- MgBa₃Si₂O₈ (space group P3̄, #147), temperature: 300 K: r2SCAN meta-GGA lattice thermal conductivity 1.0 W/m·K, lattice thermal conductivity without isotope scattering 1.0 W/m·K, lattice thermal conductivity of a polycrystal with 100 nm grains 1.0 W/m·K, lattice thermal diffusivity 0.47 mm²/s, isochoric volumetric heat capacity 2.18 MJ/(m³ K)
- AlZn₂Mg₅Ca₂ (space group P4/mbm, #127): r2SCAN meta-GGA interband imaginary permittivity ε″ at 0.5 eV 152, interband imaginary permittivity ε″ at 0.75 eV 77, interband imaginary permittivity ε″ at 1 eV 45, interband imaginary permittivity ε″ at 1.25 eV 27, interband imaginary permittivity ε″ at 1.5 eV 19, interband imaginary permittivity ε″ at 2 eV 8.8
- Be₂Pd₃Sr (space group P6/mmm, #191): r2SCAN meta-GGA L* (CIELAB colour) 82, a* value -2, color parameter b* 1, chroma C* 2
- CoMn2TiO6 (space group R3): r2SCAN+U (remark: without LO-TO splitting) highest Γ-point phonon frequency 668 cm⁻¹
- Tl₃AsO₄ (space group P6₃, #173): r2SCAN meta-GGA net magnetic moment μ 0.00 μ_B/atom
- Al₃RhNi₂Hf₃ (space group P6̄2m, #189): r2SCAN meta-GGA Fermi-level density of states g(EF) in the presence of SOC 0.50 per eV per atom, E_coh (SOC) 5.53 eV per atom
- Y2Rh3PtIn2 (space group P3m1): r2SCAN meta-GGA L* (CIELAB colour) 80, a* value 0.00, color parameter b* 5, chroma C* 5
- tetragonal TaO₂ (100)/orthorhombic Cu₃Sn (100) stack: r2SCAN+rVV10 W_sep 0.91 J/m^2, shortest distance across the interface 2.11 Å, Φ(film) − Φ(substrate) 0.15 eV
- CsSbPo₂ (space group P2₁/c, #14): r2SCAN+rVV10 calculated electronic band gap 0.50 eV
- Ti₃C₂ (space group P3̄m1, #164): DFT (PBEsol) volume 11.8 A^3/atom
- NpAg₂Cs₂Se₄ (space group C2/m, #12): r2SCAN+rVV10 shifted to the HSE06 gap refractive index extrapolated to infinite wavelength 2.47, high-frequency dielectric constant ε∞ 6.12, refractive index at a wavelength of 589 nm 2.79, Δn (long-wavelength limit) 0.279, birefringence Δn at 589 nm 0.533, direct-transition absorption onset at α = 1 × 10⁴ cm⁻¹ 1.71 eV
- Ba2Au3ZnBi4 (space group P-4m2): r2SCAN+rVV10 ħω_p (intraband, unscreened) 3.59 eV, smallest principal Drude plasma energy ħω_p 1.34 eV, lowest-energy plasmon 10.72 eV, percentage of solar radiation absorbed by an opaque slab 44 %, visible light transmittance of a 10 nm film 26 %, bandwidth of hyperbolic dispersion 0.13 eV
- ZnSr₂ (space group C2/m, #12): r2SCAN meta-GGA nearest-neighbour Zn–Zn distance 2.71 Å, shortest Sr–Zn distance 3.31 Å
- AlZnCu₂Se₄ (space group I4̄2m, #121): r2SCAN meta-GGA volume 21.6 A^3/atom
- Sc₂S₃ (space group C2/m, #12): DFT (PBEsol) frequency of the lowest Γ-point optical mode (negative values denote imaginary frequencies) 129.4 cm⁻¹
- ZrSr₂F₈ (space group C2/m, #12): r2SCAN meta-GGA shortest Zr–F distance 2.04 Å, shortest Sr–F distance 2.46 Å